First-principles data

Q: What does r²SCAN + SOC give for tetragonal VNi$_{14}$Ga (#123)?
A: The magnetic anisotropy energy density is 0.33 MJ/m³, the magnetocrystalline anisotropy energy is 0.027 meV per magnetic atom, the anisotropy field is 1.9 T, the magnetic hardness parameter κ is 1.45, the BH_max limit is 39 kJ/m³ and the spin magnetisation is 0.44 T.